Computed values

crystal	symmetry	system	functional	remark	result
mercury cadmium telluride (HgCd7Te8)	#216	Te interstitial	r2SCAN+rVV10 with HSE06 band edges	-	unpaired-electron count n_unp at a net charge of +2 0.00; unpaired-electron count n_unp at a net charge of +1 1; unpaired-electron count n_unp at a net charge of 0 0.00
SrCa8As6	R-3	Mn on Ca's site, site 18f at 0.0 0.34 0.78	r2SCAN+rVV10 with HSE06 band edges	further charges may be stable	unpaired-electron count n_unp at a net charge of 0 5; unpaired-electron count n_unp at a net charge of -1 4